Simulation summary

formula  space group  theory  result
GaTi4Se4S4  F-43m  r2SCAN meta-GGA  DOS-weighted average of E − E_VBM over occupied Se 4p states -3.23 eV; occupation n_3p per S atom 4.5; DOS-weighted average of E − E_VBM over occupied S 3p states -3.59 eV
SnBrCl  Pnma  r2SCAN+rVV10  DOS-weighted average of E − E_VBM over occupied Cl 3p states -2.70 eV
Ba2GaSbS5  Cmc2_1  r2SCAN+rVV10  DOS-weighted average of E − E_VBM over occupied Sb 5s states -7.78 eV; occupation n_5p per Sb atom 2.3; occupation n_3p per S atom 5.0; DOS-weighted average of E − E_VBM over occupied S 3p states -2.24 eV